SrCaSi in F-43m was studied in PBEsol0, where its conventional cell volume (12 atoms) equals 395.8 Å³.
Within PBEsol, ordered ZnS0.5Te0.5 in P-4m2, tetragonal is found to have a conventional cell volume of 93.32 Å³ and a number of atoms in the cell of 4.
O5P2 in Fdd2, orthorhombic was studied in HSE06, where its conventional cell volume (Z = 8) equals 735.8 Å³.
Within r2SCAN, NiPd5 in P4/mmm is found to have a conventional cell volume of 85.74 Å³ and a number of atoms in the cell of 6.
Within PBEsol, AlGaInP3 in Cm, monoclinic is found to have a conventional cell volume (Z = 2) of 262.0 Å³.
BaGa6Sr5 in Cm, monoclinic was studied in r2SCAN, where its conventional cell volume equals 840.3 Å³ and its number of formula units Z equals 2.
Within r2SCAN, Hg4MgS7Zn2 in Imm2, orthorhombic is found to have a conventional cell volume of 660.3 Å³ and a number of formula units Z of 2.
Re4S5Se2Te in P3m1 was studied in r2SCAN+D3(BJ), where its conventional cell volume equals 231.3 Å³ and its number of atoms in the cell equals 12.
Within rev-vdW-DF2, pyrite-type P2Si is found to have a conventional cell volume (12 atoms) of 190.6 Å³.
Within r2SCAN, Mg4Se3Te in Pmn21, orthorhombic is found to have a conventional cell volume of 448.3 Å³ and a number of formula units Z of 2.
Within LAK, Ag3Mg4PtSb4 in P-43m, cubic is found to have a conventional cell volume of 282.1 Å³ and a number of atoms in the cell of 12.
Within SCAN+rVV10, tetragonal BiOCl in P4/nmm is found to have a conventional cell volume (Z = 2) of 111.3 Å³.
NiAs-type MgSe in P63/mmc, hexagonal was studied in vdW-DF-C09, where its conventional cell volume (Z = 2) equals 82.90 Å³.
Within PBEsol+D3, Ga4N3Sb in P-43m, cubic is found to have a conventional cell volume (8 atoms) of 120.7 Å³.
HfO6PbSr2 in C2/m, monoclinic was studied in LDA, where its conventional cell volume equals 275.3 Å³, its number of formula units Z equals 2 and its volume per atom equals 13.76 Å³.
C2Li2N2SSe in P1, triclinic was studied in PBEsol, where its conventional cell volume equals 173.3 Å³ and its number of formula units Z equals 1.
CoI10La6 in P-1, triclinic was studied in r2SCAN+rVV10, where its conventional cell volume equals 697.3 Å³, its number of formula units Z equals 1 and its volume per atom equals 41.02 Å³.
Within PBEsol, AsCuGeSe in R3m, rhombohedral is found to have a conventional cell volume (hexagonal axes, 12 atoms) of 257.4 Å³ and a volume per atom of 21.45 Å³.
Within HSE06, InPdZr in P63/mmc, hexagonal is found to have a conventional cell volume (6 atoms) of 113.4 Å³.
Within r2SCAN+rVV10, Au2CuTa4 in Cmmm, orthorhombic is found to have a conventional cell volume of 232.7 Å³, a number of atoms in the cell of 14 and a volume per atom of 16.62 Å³.
Within optB86b-vdW, Pd3S14W4 in P312, trigonal is found to have a conventional cell volume (Z = 1) of 409.3 Å³.
F6LaNaSr in P3, trigonal was studied in r2SCAN, where its conventional cell volume equals 127.1 Å³ and its number of formula units Z equals 1.
Within r2SCAN, As2BaFePd in P3m1, trigonal is found to have a conventional cell volume of 115.6 Å³, a number of formula units Z of 1 and a volume per atom of 23.13 Å³.
BaAl2H8 in P4/mnc was studied in r2SCAN, where its conventional cell volume (22 atoms) equals 255.0 Å³.